First-principles data

Q: What does r2SCAN+U give for monoclinic LaNi3O6 (C2/m, no. 12)?
A: The formation energy per atom is -1.65 eV atom⁻¹.

Q: What does DFT-PBEsol give for orthorhombic SrYAuSeTe2 (Cmcm, no. 63)?
A: The formation energy per atom is -1.29 eV atom⁻¹.

Task: estimate the r2SCAN+D4 result for orthorhombic La2CuSbS5 (Ima2, no. 46).
Answer: formation energy per atom -1.63 eV atom⁻¹

Q: What does r2SCAN+rVV10 give for rock-salt cadmium telluride?
A: The formation energy per atom is -0.40 eV atom⁻¹.
As measured, CdTe (F-43m) has a formation enthalpy of -99.6 kJ/mol (298 K).

Q: What does r2SCAN+rVV10 give for Au7SnRuSb7F48 (P1)?
A: The formation energy per atom is -2.00 eV atom⁻¹.

Q: What does DFT-HSE06 give for cubic Pb2AlBiO6 (Fm-3m, no. 225)?
A: The formation energy per atom is -1.39 eV atom⁻¹.

Q: What does PET-OMat-S (machine-learned potential) give for tetragonal Pb3CdSe4 (I4/mmm, no. 139) (I4/mmm ordered phase)?
A: The formation energy per atom is -0.52 eV atom⁻¹.

Task: estimate the DFT (LDA) result for cubic magnesium hexafluorosilicate (MgSiF6) (Fm-3m, no. 225).
Answer: formation energy per atom -3.55 eV atom⁻¹

Task: estimate the MS-B86bl result for monoclinic CuAsSe4 (C2/m, no. 12) (remark: doubtful: it includes the strain energy of another functional's geometry).
Answer: formation energy per atom 0.13 eV atom⁻¹

Task: estimate the DFT (LDA) result for ScAl2Ga2N5 (R3m).
Answer: formation energy per atom -1.34 eV atom⁻¹

Task: estimate the PBE0 result for HgCr2S4 (Fd-3m).
Answer: formation energy per atom -0.87 eV atom⁻¹

Task: estimate the SevenNet-0 (machine-learned potential) result for tetragonal MgCd5Ir4Ag2 (I4/mmm, no. 139) (remark: doubtful: it relaxed to a cell whose proportions differ from the given one's by over 8%).
Answer: formation energy per atom 0.08 eV atom⁻¹

Task: estimate the PET-OMat-S (machine-learned potential) result for monoclinic Sn4CdHgSe2Te4 (C2, no. 5).
Answer: formation energy per atom -0.28 eV atom⁻¹

Q: What does r2SCAN+U give for rhombohedral Cu11Mn13O32 (R3, no. 146)?
A: The formation energy per atom is -1.50 eV atom⁻¹.

Task: estimate the DFT-r2SCAN result for tetragonal Ca2NiAl4Ge2 (I4/mmm, no. 139).
Answer: formation energy per atom -0.59 eV atom⁻¹

Task: estimate the DFT (LDA) result for monoclinic HfZrTi2S4Se4 (C2/m, no. 12) (remark: doubtful: it includes the strain energy of another functional's geometry).
Answer: formation energy per atom -1.46 eV atom⁻¹